Calculations on Re at the Mo position in MoS₂ (P6₃/mmc, No. 194) (at the chemical potential limit most favorable to the defect) with r2SCAN+rVV10 with HSE06 band edges (remark: further charges may be stable; The perfect crystal gains by a distortion that a defect or a carrier set off in another calculation, so it is probably unstable at 0 K, and these numbers are for the undistorted form) yield a formation energy with Fermi level at valence band top (charge +1) of -0.09 eV and a formation energy with Fermi level at valence band top (charge -1) of 2.83 eV.